First-principles data

TiCoSi [P6̄2m, No. 189] was studied in r2SCAN, where its maximum spin moment within an atomic sphere equals 0.92 μ_B.
TiMnPd₂ [I4/mmm, No. 139] was studied in r2SCAN, where its maximum spin moment within an atomic sphere equals 4.03 μ_B.
Within r2SCAN, MnPd₃Zn₂ [Cmmm, No. 65] is found to have a maximum spin moment within an atomic sphere of 4.12 μ_B.
Gd₂W₄O₁₅ [P2₁/c, No. 14] was studied in r2SCAN, where its maximum spin moment within an atomic sphere equals 6.87 μ_B and its relative energy of the lowest-lying non-altermagnetic spin structure (lowest altermagnet taken as zero) equals 0.0 meV per magnetic atom.
VPdAu₆ [P4/mmm, No. 123] was studied in r2SCAN, where its maximum spin moment within an atomic sphere equals 2.56 μ_B.
CaCoPoO₅ [C2/c, No. 15] was studied in r²SCAN+U, where its maximum spin moment within an atomic sphere equals 2.44 μ_B.
ScZrFeSi2 [C2/m] was studied in r2SCAN, where its maximum spin moment within an atomic sphere equals 2.00 μ_B.
FeV₃S₆ [P6₃22, No. 182] was studied in r2SCAN, where its maximum spin moment within an atomic sphere equals 3.15 μ_B.